Computed values

At the r2SCAN meta-GGA level, BaCu2Al5 (space group Immm) shows an imaginary part of the interband dielectric function at 3 eV of 19 and an imaginary part of the interband dielectric function at 5 eV of 4.3.